Calculated properties

According to r2SCAN+rVV10, ThAsTe (P4/nmm) has a net magnetic moment per formula unit of 0.00 μB.
At the r2SCAN+rVV10 level, troilite iron(II) sulfide shows a total spin moment of 0.00 μB per formula unit.
At the DFT (r2SCAN) level, the palladium platinum silicide PdPt₄Si (I4/mcm) shows a net magnetic moment of 0.00 μB per formula unit.
According to DFT (r2SCAN), Zr6MnAg (I4/mmm) has a magnetic moment of 0.00 μB/formula unit.